Simulation summary

Crystal  Symmetry  Method  Remark  Energy given off on taking up H2 by the RPA [eV per molecule]
Zr5Mn  Cmmm, no. 65  the RPA on a reaction (on r2SCAN's orbitals, with some energies from r2SCAN)  with the correction of another form of a product  1.91